DFT results

1. hexagonal V2AlC(0001) on a monoclinic LaTaO4(100) substrate, fit 2: r2SCAN+rVV10 shortest nearest-neighbour distance across the interface 1.88 Å, dipole potential step across the interface 2.66 eV
2. pyrochlore La2Zr2O7(110) on a cubic PbTiO3(110) substrate: r2SCAN+rVV10 shortest nearest-neighbour distance across the interface 1.91 Å
3. P21/m Ta2Se3(10-1) on P-43m Cu3TaS4(110): r2SCAN+rVV10 shortest nearest-neighbour distance across the interface 2.34 Å, dipole potential step across the interface -0.218 eV
4. cubic MgPd(100) on a sillenite Bi12SiO20(100) substrate: r2SCAN+rVV10 shortest nearest-neighbour distance across the interface 1.95 Å, dipole potential step across the interface -0.85 eV